First-principles data

PbInAsSe [R3m, No. 160]; SevenNet-0 (machine-learned potential); volume of the conventional unit cell (hexagonal axes) 411.1 Å³; number of formula units Z 3
HBiS$_{2}$ [C2/m, No. 12]; r²SCAN+D3(BJ); volume of the conventional unit cell 376.7 Å³; number of atoms in the cell 16
WRuAl$_{2}$ [Amm2, No. 38]; GGA-PBEsol; volume of the conventional unit cell (Z = 4) 230.1 Å³
CsAuSe$_{3}$ [C2/c, No. 15]; PET-OMat-S+D3(BJ) (machine-learned potential); volume of the conventional unit cell 612.8 Å³; number of atoms in the cell 20
LaAu$_{2}$Li$_{2}$ [I4/mmm, No. 139]; PBEsol+D3(BJ); volume of the conventional unit cell (10 atoms) 193.8 Å³
Nd$_{3}$Ni$_{13}$B$_{2}$ [P6/mmm, No. 191]; r²SCANh; volume of the conventional unit cell (Z = 1) 235.1 Å³; volume per atom 13.06 Å³
Ru5PtAg4Cu4 [P-1]; SevenNet-l3i5 (machine-learned potential); volume of the conventional unit cell 209.1 Å³; number of formula units Z 1; volume per atom 14.94 Å³
ordered Si$_{1.5}$Ge$_{1.5}$N$_{4}$ [Pm, No. 6]; GGA-PBE; volume of the conventional unit cell (14 atoms) 162.6 Å³
Fe$_{3}$Ag$_{3}$O$_{4}$ [R-3m, No. 166]; PET-OMat-S (machine-learned potential) (remark: not the ground state); volume of the conventional unit cell (hexagonal axes, Z = 3) 526.1 Å³
Sr$_{2}$Y$_{2}$O$_{5}$ [Cmcm, No. 63]; r²SCAN; volume of the conventional unit cell 557.3 Å³; number of formula units Z 4; volume per atom 15.48 Å³
Sc$_{2}$Ga$_{5}$O$_{10}$ [R-3m, No. 166]; GGA-PBEsol; volume of the conventional unit cell (hexagonal axes, 51 atoms) 576.8 Å³
Sr$_{2}$FeTcO$_{6}$ [C2/m, No. 12]; r²SCAN; volume of the conventional unit cell (40 atoms) 496.0 Å³; volume per atom 12.40 Å³